{"compound": "Fe3Co2Ir3", "space_group": "Pmmm", "method": "DFT-r2SCAN", "shortest Fe–Ir bond length [Å]": 2.50, "shortest Fe–Co bond length [Å]": 2.51, "shortest Co–Ir bond length [Å]": 2.61}
{"compound": "SiSe", "space_group": "Imma", "method": "r2SCAN+rVV10", "shortest Si–Se bond length [Å]": 2.30}
{"compound": "Hf3NiRhPdAl3", "space_group": "P-6", "method": "DFT-r2SCAN", "shortest Ni–Al bond length [Å]": 2.44, "shortest Hf–Rh bond length [Å]": 2.72, "shortest Pd–Al bond length [Å]": 2.72}
{"compound": "Sc3Hf4NbN8", "space_group": "R-3m", "method": "DFT-r2SCAN", "shortest Hf–N bond length [Å]": 2.22, "shortest Sc–N bond length [Å]": 2.26, "shortest Nb–N bond length [Å]": 2.28}
{"compound": "C16H12K2N4O22U", "space_group": "P-1", "method": "r2SCAN+U", "shortest O–H bond length [Å]": 0.98, "shortest C–O bond length [Å]": 1.22, "shortest C–N bond length [Å]": 1.33, "shortest U–O bond length [Å]": 1.77, "shortest K–O bond length [Å]": 2.75}
{"compound": "Ti2Mo", "space_group": "Pnma", "method": "DFT-r2SCAN", "shortest Ti–Mo bond length [Å]": 2.71}
{"compound": "C12H24CdN10O10", "space_group": "P-1", "method": "r2SCAN+rVV10", "shortest O–H bond length [Å]": 0.98, "shortest C–H bond length [Å]": 1.08, "shortest C–O bond length [Å]": 1.23, "shortest N–N distance [Å]": 1.31, "shortest C–N bond length [Å]": 1.33, "shortest Cd–O bond length [Å]": 2.26}
{"compound": "Cu6Zn6Sn", "space_group": "Immm", "method": "DFT-r2SCAN", "shortest Cu–Cu distance [Å]": 2.46, "shortest Cu–Zn bond length [Å]": 2.47, "shortest Zn–Zn distance [Å]": 2.57, "shortest Zn–Sn bond length [Å]": 2.91}
{"compound": "SrScAg2", "space_group": "P4/mmm", "method": "DFT-r2SCAN", "shortest Sc–Ag bond length [Å]": 2.94, "shortest Sr–Ag bond length [Å]": 3.41}
{"compound": "BaSrRhO3", "space_group": "C2/m", "method": "DFT-r2SCAN", "shortest Rh–O bond length [Å]": 1.95, "shortest Sr–O bond length [Å]": 2.52, "shortest Ba–O bond length [Å]": 2.61}
{"compound": "Ni5RhTe12", "space_group": "C2/m", "method": "r2SCAN+rVV10", "shortest Ni–Te bond length [Å]": 2.55, "shortest Rh–Te bond length [Å]": 2.64}
{"compound": "AgAu4Sn", "space_group": "C2/m", "method": "DFT-r2SCAN", "shortest Au–Au distance [Å]": 2.93, "shortest Au–Sn bond length [Å]": 2.93, "shortest Ag–Au bond length [Å]": 2.94}
{"compound": "Ni(NH3)2Cl2", "space_group": "C2/m", "method": "r2SCAN+U+rVV10", "shortest N–H bond length [Å]": 1.02, "shortest Ni–N bond length [Å]": 2.04, "shortest H–Cl bond length [Å]": 2.46}
{"compound": "FrAuPo", "space_group": "Pmma", "method": "r2SCAN+rVV10", "shortest Au–Po bond length [Å]": 2.71, "shortest Fr–Au bond length [Å]": 3.75}
{"compound": "Ba2Zn4AlGe3", "space_group": "P-4m2", "method": "DFT-r2SCAN", "shortest Zn–Ge bond length [Å]": 2.60, "shortest Zn–Al bond length [Å]": 2.66, "shortest Ba–Ge bond length [Å]": 3.38}
{"compound": "ScIr2Zn", "space_group": "P4/mmm", "method": "DFT-r2SCAN", "shortest Ir–Zn bond length [Å]": 2.64, "shortest Sc–Ir bond length [Å]": 2.75}
{"compound": "normal spinel Mg2TiO4", "space_group": "Fd-3m", "method": "DFT-r2SCAN", "shortest Ti–O bond length [Å]": 1.84, "shortest Mg–O bond length [Å]": 2.08}
{"compound": "Na5US5", "space_group": "C2/m", "method": "DFT-r2SCAN", "shortest U–S bond length [Å]": 2.60, "shortest Na–S bond length [Å]": 2.69}
{"compound": "RbPuSnSe3", "space_group": "P21/m", "method": "r2SCAN+rVV10", "shortest Sn–Se bond length [Å]": 2.64, "shortest Pu–Se bond length [Å]": 2.88, "shortest Rb–Se bond length [Å]": 3.43}
{"compound": "Ta2Pt9Ag", "space_group": "P4/mmm", "method": "DFT-r2SCAN", "shortest Ta–Pt bond length [Å]": 2.68, "shortest Pt–Pt distance [Å]": 2.77, "shortest Pt–Ag bond length [Å]": 2.82}
{"compound": "Ca12AuZn6", "space_group": "Im-3", "method": "DFT-r2SCAN", "shortest Zn–Zn distance [Å]": 2.52, "shortest Ca–Zn bond length [Å]": 2.98, "shortest Ca–Au bond length [Å]": 3.57}
{"compound": "Sc5Co2IrIn2", "space_group": "P4/mbm", "method": "DFT-r2SCAN", "shortest Sc–Co bond length [Å]": 2.53, "shortest Sc–Ir bond length [Å]": 2.79, "shortest Co–In bond length [Å]": 2.96}
{"compound": "Sc6BSe5", "space_group": "C2/m", "method": "DFT-r2SCAN", "shortest Sc–B bond length [Å]": 2.40, "shortest Sc–Se bond length [Å]": 2.70}
{"compound": "BaPbIn2I6", "space_group": "R3", "method": "r2SCAN+rVV10", "shortest Pb–I bond length [Å]": 3.21, "shortest Ba–I bond length [Å]": 3.39, "shortest In–I bond length [Å]": 3.44}
{"compound": "corundum-type Co4Nb2O9", "method": "r2SCAN+U", "shortest Nb–O bond length [Å]": 1.90, "shortest Co–O bond length [Å]": 2.02}
{"compound": "Sc3TiRh4", "space_group": "P4/mmm", "method": "DFT-r2SCAN", "shortest Ti–Rh bond length [Å]": 2.68, "shortest Sc–Rh bond length [Å]": 2.75}
{"compound": "Pa3Pd2Si4", "space_group": "C2/m", "method": "DFT-r2SCAN", "shortest Si–Si distance [Å]": 2.33, "shortest Pd–Si bond length [Å]": 2.39, "shortest Pa–Si bond length [Å]": 2.97}
{"compound": "Li4InSbO6", "space_group": "C2", "method": "DFT-r2SCAN", "shortest Sb–O bond length [Å]": 1.99, "shortest Li–O bond length [Å]": 2.08, "shortest In–O bond length [Å]": 2.16}
{"compound": "Ta2WMo8", "space_group": "C2/m", "method": "DFT-r2SCAN", "shortest Mo–Mo distance [Å]": 2.71, "shortest W–Mo bond length [Å]": 2.72, "shortest Ta–Mo bond length [Å]": 2.75}
{"compound": "MgPt2Al9", "space_group": "I41/amd", "method": "DFT-r2SCAN", "shortest Pt–Al bond length [Å]": 2.59, "shortest Al–Al distance [Å]": 2.63, "shortest Mg–Al bond length [Å]": 3.19}
{"compound": "NH4HCO2", "space_group": "Pc", "method": "r2SCAN+rVV10", "shortest H–N bond length [Å]": 1.03, "shortest C–H bond length [Å]": 1.11, "shortest C–O bond length [Å]": 1.26}
{"compound": "SrScPt2Al", "space_group": "I-4m2", "method": "DFT-r2SCAN", "shortest Pt–Al bond length [Å]": 2.64, "shortest Sc–Pt bond length [Å]": 2.64, "shortest Sr–Pt bond length [Å]": 3.32}